formula  symmetry  case  functional  remark  result
magnesiotaaffeite-2N'2S (Mg3BeAl8O16)  -  -  r2SCAN  -  B_0 204 GPa
Cs2Pa3PuO12  R-3m  -  r2SCAN  -  ΔE_hull 27 meV atom⁻¹; E_coh 6.41 eV/atom; ρ 6.43 g/cm^3; formation energy E_f calculated with spin–orbit coupling (SOC) -3.247 eV/atom
Sr3ZnON2  P4/mmm  -  r2SCAN  -  m* of holes parallel to the (001) plane 0.72 m0; hole effective mass along the c axis 3.5 m0
Pd7ZnSb2  I4/mmm  -  r2SCAN  -  plasma frequency ω_p 5.19 eV; root-mean-square Fermi velocity 7.15 ×10⁵ m/s; resistivity–mean free path product (ρλ) 13.9 ×10⁻¹⁶ Ω m²; minimum plasma energy ħω_p 4.66 eV; maximum Drude plasma frequency 6.11 eV; ρλ product along the best axis 10.1 ×10⁻¹⁶ Ω m²
Au2Sn3Pb  P-4m2  -  PBEsol  doubtful: the k-mesh, or the interpolation on it, may be too coarse  density of states N(E) averaged over approximately E_F ± 0.4 eV 0.562 states/eV per atom
half-Heusler LuNiBi  -  electrons in the conduction band  HSE06+SOC  -  S (900 K, doping 1e+18 cm⁻³) -28 μV/K; S (900 K, doping 1e+19 cm⁻³) -44 μV/K; S (900 K, doping 1e+20 cm⁻³) -156 μV/K; S (900 K, doping 1e+21 cm⁻³) -118 μV/K
Ba2AgPtO6  I4/m  -  r2SCAN  -  phonon free energy F_ph(50 K) 46 meV atom⁻¹; phonon free energy F_ph(100 K) 43 meV atom⁻¹; phonon free energy F_ph(200 K) 27 meV atom⁻¹; phonon free energy F_ph(298 K) 2 meV atom⁻¹; phonon free energy F_ph(600 K) -114 meV atom⁻¹; phonon free energy F_ph(1000 K) -325 meV atom⁻¹
CaAgPdF6  C2/c  -  r2SCAN  -  dE_g/dP -77.3 meV/GPa; calculated band gap volume deformation potential 2.55 eV; calculated hydrostatic deformation potential of the lowest direct gap (dE/d ln V) 2.51 eV; d(log moment)/d(log volume) -0.30; modulus of hydrostatic compression 33.0 GPa
spinel CdIn2S4  -  at 300 K  r2SCAN  -  cubic-to-harmonic force ratio in percent at classical thermal displacements 19; 4ph percentage of the scattering rate of heat-carrying modes 10; 100 × κ_C/(κ_P + κ_C) 6
CrO  Cccm  -  r2SCAN  -  site-averaged Cr spin moment (incl. induced contributions) 3.58 μ_B
C10H20N2O6  P21/c  -  HSE06  -  calculated energy band gap 5.4 eV
HfSn2S2Se4  Cm  -  rev-vdW-DF2  -  E_f -0.7 eV/atom